Calculated properties

| Compound | Symmetry | Functional | Electric field gradient (EFG) V_zz at barium nuclei [×10²¹ V/m²] | Quadrupole asymmetry parameter for barium | Magnitude of the Ba quadrupole coupling constant [MHz] | Highest ν_NQR(Ba) [MHz] | Electric field gradient (EFG) V_zz at cadmium nuclei [×10²¹ V/m²] | Quadrupole asymmetry parameter for cadmium |
|---|---|---|---|---|---|---|---|---|
| CdBaS₂ | Pnma | r2SCAN+rVV10 | 4.13 | 0.55 | 23.6 | 12.4 | 11.9 | 0.47 |